First-principles data

Formula & Space group & Case & Functional & Result \\
\hline
Bi1 Cs2 Sb1 & P2_12_12_1, #19 & temperature: 300 & Boltzmann equation in r2SCAN+rVV10 & average κ_lat (r2SCAN+vdW, 300 K) 0.28 W m-1 K-1; minimum principal component of κ_ph(300 K) from the BTE at the r²SCAN level 0.23 W m-1 K-1; ratio of κ_L in the most conductive direction to that in the least conductive at 300 K (Boltzmann transport, r²SCAN) 1.69; mean relative phonon linewidth at 300 K (BTE, r2SCAN) 4.00 %; ratio of coherence conductivity κ_c to total lattice thermal conductivity κ_L at 300 K (BTE with the r2SCAN functional) 23.00 % \\
MoNS & R-3m & temperature: 300 & Boltzmann equation in r2SCAN+rVV10 & average κ_lat (r2SCAN+vdW, 300 K) 72.0 W m-1 K-1; mean relative phonon linewidth at 300 K (BTE, r2SCAN) 0.25 %; ratio of coherence conductivity κ_c to total lattice thermal conductivity κ_L at 300 K (BTE with the r2SCAN functional) 0.10 % \\